We ran r2SCAN+rVV10 on CuCl<sub>2</sub> (#58) and found that its volume of the conventional unit cell (Z = 4) is 253.9 Å³.
We ran DFT-r2SCAN on Cd<sub>2</sub>ZnBeSe<sub>4</sub> (#82) and found that its volume of the conventional unit cell (16 atoms) is 381.4 Å³.
We ran optB88-vdW on SrAuCuSi<sub>2</sub> (#119) and found that its volume of the conventional unit cell (10 atoms) is 189.7 Å³.
When TiVAl (#107) is calculated with DFT-r2SCAN (remark: doubtful), the volume of the conventional unit cell (6 atoms) is 94.09 Å³.
When B1 CaSe is calculated with PBEsol+D3(BJ), the volume of the conventional unit cell is 195.1 Å³ and the number of atoms in the cell is 8.
We ran PET-MAD-S 1.6 (machine-learned potential) on Sc<sub>3</sub>InGa<sub>2</sub>Al<sub>4</sub>As<sub>10</sub> (#5) and found that its volume of the conventional unit cell (40 atoms) is 1001 Å³.
When CsMo<sub>14</sub>Bi<sub>4</sub> (#123) is calculated with DFT-r2SCAN, the volume of the conventional unit cell is 403.9 Å³ and the number of formula units Z is 1.
When CdSiO<sub>3</sub> (#148) is calculated with DFT-HSE06, the volume of the conventional unit cell (hexagonal axes) is 309.6 Å³ and the number of formula units Z is 6.
We ran PBE+D3(BJ) on CuPt-ordered InP<sub>0.5</sub>As<sub>0.5</sub> and found that its volume of the conventional unit cell (hexagonal axes) is 327.6 Å³ and its number of atoms in the cell is 12.
We ran DFT-PBE on ordered Hf<sub>0.5</sub>Zr<sub>0.5</sub>O<sub>2</sub> (#115) and found that its volume of the conventional unit cell is 68.55 Å³, its number of atoms in the cell is 6 and its volume per atom is 11.43 Å³.
When In<sub>2</sub>CS (#122) is calculated with PET-OMat-S+D3(BJ) (machine-learned potential), the volume of the conventional unit cell (16 atoms) is 331.0 Å³.
We ran MS-PBEl on Hf<sub>2</sub>Ga<sub>3</sub> (#63) and found that its volume of the conventional unit cell (Z = 4) is 353.2 Å³.